Computed values

| Compound | Symmetry | Method | Mean sphere-integrated spin moment per Cr atom [μB] |
|---|---|---|---|
| V6CrSi | Pm-3 | r2SCAN | 1.75 |